{"compound": "BaSr3Bi2O", "space_group": "I4mm", "system": "at 600 K", "method": "r²SCAN+rVV10", "median v_g of heat-carrying phonons along the direction of lowest κ [km s⁻¹]": 1.5, "median lifetime of heat-carrying phonons along the direction of lowest thermal conductivity [ps]": 16}
{"compound": "InCe2K2S6", "space_group": "C2/m", "method": "r²SCAN+rVV10", "absolute value of the nuclear quadrupole coupling constant of indium [MHz]": 100, "frequency of the uppermost In NQR line [MHz]": 16.6}
{"compound": "La3CuSiS7", "space_group": "P63", "method": "DFT-r2SCAN", "volume per atom [Å3/atom]": 22.6}
{"compound": "Y4BCl6", "space_group": "Pbam", "method": "r²SCAN+rVV10", "bare plasma frequency ω_pl [eV]": 1.58, "√⟨v_F²⟩ [×10⁵ m/s]": 2.88, "resistivity–mean free path product (ρλ) [×10⁻¹⁶ Ω m²]": 59.0, "smallest principal plasma frequency [eV]": 0.56, "largest principal value of ω_p [eV]": 2.61, "ρ × λ (best axis) [×10⁻¹⁶ Ω m²]": 22.8}
{"compound": "Pt8W", "space_group": "I4/mmm", "method": "DFT-r2SCAN", "stiffness matrix element C11 [GPa]": 389, "stiffness matrix element C12 [GPa]": 205, "stiffness matrix element C13 [GPa]": 242, "stiffness matrix element C33 [GPa]": 373, "stiffness matrix element C44 [GPa]": 111, "stiffness matrix element C66 [GPa]": 69.3}
{"compound": "SnLi2Rb2O4", "space_group": "C2/m", "method": "r²SCAN shifted to the HSE06 gap", "energy at which direct absorption first reaches 1 per micrometre [eV]": 4.70, "calculated offset of the absorption onset above the band gap [eV]": 0.40, "energy at which direct absorption first reaches 10 per micrometre [eV]": 5.34, "589 nm absorption coefficient due to k-conserving transitions [per μm]": 0.00, "η_max of an ideal 0.5 μm thick solar cell (direct transitions only) [%]": 0.0}
{"compound": "film of Ag2BaGeS4(100) on CuGaSe2(101)", "method": "r²SCAN+rVV10 with HSE06 band edges", "valence band lineup (Ag2BaGeS4 measured from CuGaSe2) [eV]": -0.159, "conduction band lineup (Ag2BaGeS4 measured from CuGaSe2) [eV]": 0.104}
{"compound": "RhMgSi3", "space_group": "Imm2", "method": "DFT-r2SCAN", "stiffness matrix element C44 [GPa]": 56.3, "stiffness matrix element C55 [GPa]": 26.8, "stiffness matrix element C66 [GPa]": 24.1}
{"compound": "VMoO5 (vanadyl molybdate)", "space_group": "P4/n", "method": "PBEsol+DMFT at 600 K", "share of the density of states projected onto magnetic ions at the poorer gap edge in dynamical mean-field theory (0 if there is no gap or a wide band sets it) [%]": 44}
{"compound": "C18H10O4", "space_group": "P-1", "method": "r²SCAN+rVV10 shifted to the HSE06 gap", "index of refraction at 589 nm along a principal axis tilted 14° from a": 1.60, "n(589 nm) at 33° from the b axis": 2.13, "n at 589 nm along the indicatrix axis 60° from the crystallographic c axis": 5.56}
{"compound": "W50Ni25P25 glass", "method": "DFT-r2SCAN", "remark": "a learned potential made the glass; not converged", "absolute thermoelectric power at 300 K [μV K⁻¹]": 0.2}
{"compound": "Cu2SrO2", "space_group": "I41/amd", "system": "copper-on-strontium antisite defect (Cu_Sr), in the growth that favours it most", "method": "r²SCAN with HSE06 band edges", "E_form at the VBM (q = -1) [eV]": 2.00, "E_form at the VBM (q = -2) [eV]": 5.05, "E_form at the VBM (q = -3) [eV]": 8.04}
{"compound": "RhCaSr3O6", "space_group": "R-3c", "method": "DFT-r2SCAN", "remark": "may be too low, without LO-TO splitting", "maximum phonon frequency [cm⁻¹]": 596}
{"compound": "PdTi5", "space_group": "Cmmm", "method": "LDA (VWN)", "electronic DOS in a window of about ±0.2 eV centered on the Fermi energy [states/eV per atom]": 1.397}
{"compound": "CuMoFe2Pt4", "space_group": "P4/mmm", "system": "-0.75% biaxial strain in the (001) plane", "method": "EAM (force field)", "strain energy [meV atom⁻¹]": 0.598, "average in-plane stress (tensile positive) [GPa]": -0.985}
{"compound": "Ga4Sb3As", "space_group": "P-43m", "system": "carbon replacing antimony (C_Sb)", "method": "DFT-HSE06", "acceptor level (0/1-) above E_v [eV]": 0.02, "acceptor level (0/1-) below E_c [eV]": 0.45}
{"compound": "La3BiO6", "space_group": "R-3", "method": "DFT-r2SCAN", "volume per atom [Å3/atom]": 18.1}
{"compound": "GaPd4Ba2Ge3", "space_group": "P-4m2", "method": "DFT-r2SCAN", "volume per atom [Å3/atom]": 21.1}
{"compound": "Mg2TiO4 (magnesium orthotitanate)", "space_group": "P4122", "method": "DFT-r2SCAN", "remark": "signs depend on the cell's orientation", "electronic contribution to the Pockels coefficient r41 [pm/V]": 0.00}
{"compound": "NiNbHfSi2", "space_group": "C2/m", "method": "DFT-r2SCAN", "enthalpy of formation [eV atom⁻¹]": -0.82}
{"compound": "La5AsSe4", "space_group": "I4/mmm", "method": "r²SCAN+rVV10", "shear modulus G [GPa]": 38.2, "tensile modulus [GPa]": 98.1, "Poisson ratio": 0.28, "density [g/cm^3]": 6.36, "bulk modulus (K) [GPa]": 75.2, "universal anisotropy index (5G_V/G_R + K_V/K_R − 6)": 2.5}
{"compound": "Fe4WV", "space_group": "P-3m1", "method": "DFT-r2SCAN", "total DOS at the Fermi energy calculated with SOC [per eV per atom]": 0.98, "E_coh (SOC) [eV atom⁻¹]": 5.00}
{"compound": "Zr5CuSb3", "space_group": "P63/mcm", "method": "DFT-r2SCAN", "free-carrier plasma energy without interband screening [eV]": 2.88, "smallest principal value of unscreened ħω_p [eV]": 2.11, "lowest plasmon energy [eV]": 17.72, "solar absorptivity of the opaque material [%]": 47, "daylight transmittance of a 10 nm film [%]": 25, "width of the hyperbolic region [eV]": 0.00}
{"compound": "ZrNbO4", "space_group": "I41md", "method": "DFT-r2SCAN", "reflectance at 450 nm [%]": 10, "reflectance at 550 nm [%]": 8, "reflectance at 633 nm [%]": 9, "reflectance at 650 nm [%]": 8}
{"compound": "Zn2Mg3As4", "space_group": "C2/m", "method": "DFT-r2SCAN", "zinc 3d density of states at the Fermi energy per eV per zinc atom": 0.006, "arsenic 4s density of states at the Fermi energy per eV per arsenic atom": 0.013, "arsenic 4p density of states at the Fermi energy per eV per arsenic atom": 0.28}
{"compound": "cubic copper oxyselenite", "method": "r²SCAN shifted to the HSE06 gap", "zero-frequency electronic refractive index": 2.04, "electronic contribution to the dielectric constant": 4.14, "real part of the complex refractive index at 589 nm": 2.11, "constringence": 17, "energy at which direct absorption first reaches 1 per micrometre [eV]": 3.64, "calculated offset of the absorption onset above the band gap [eV]": 0.00}
{"compound": "Janus SnSSe", "space_group": "P3m1", "system": "sheet, 1 layer", "method": "r²SCAN+D3(BJ)", "reciprocal of the direction-averaged inverse hole effective mass [m₀]": 0.389}
{"compound": "AlTaN2", "space_group": "P63/mmc", "method": "DFT-r2SCAN", "remark": "without spin-orbit coupling", "calculated electronic band gap [eV]": 0.00}
{"compound": "Ti6ZnSn2", "space_group": "P-62m", "method": "r²SCAN+SOC", "calculated electronic band gap [eV]": 0.00}
{"compound": "C7H7NO6Sr", "space_group": "P-1", "system": "hole trapped by its own lattice distortion", "method": "r²SCAN+rVV10", "energy gain upon self-trapping [eV]": 0.77, "level position above the VBM [eV]": 2.52, "lattice deformation energy [eV]": 1.75}
{"compound": "ScNiIO6", "space_group": "P-31c", "method": "DFT-r2SCAN", "formation energy relative to the convex hull [meV atom⁻¹]": 96, "E_coh per atom [eV atom⁻¹]": 4.41, "density [g/cm^3]": 5.34, "energy of formation including the spin-orbit interaction [eV atom⁻¹]": -1.402}
{"compound": "a-Al2O3–Mg interface", "method": "DFT-r2SCAN", "remark": "a learned potential made the glass; this method failed a lab check: effective work function on HfO₂", "EWF [eV]": 3.409}